DFT results

Q: What does DFT-r2SCAN give for the (010) surface of ZnPt2AuO6 (space group Cmmm) (ending in half a plane of ZnAu over 2 O)?
A: The direction-averaged surface stress (tensile positive) is 1.7 N/m.

Task: estimate the DFT-r2SCAN result for the (101) surface of LaNbO4 (space group I41/a) (ending in LaO over O).
Answer: direction-averaged surface stress (tensile positive) 0.7 N/m

Task: estimate the DFT-r2SCAN result for a (100)-oriented Y4ZrN5 surface (space group I4/m, no. 87) (a half-occupied layer of ZrN termination above YN).
Answer: direction-averaged surface stress (tensile positive) 0.8 N/m

Task: estimate the DFT-r2SCAN result for the (010) surface of HfZrO (space group P21/c) (ending in half a plane of O over HfZr).
Answer: direction-averaged surface stress (tensile positive) 0.5 N/m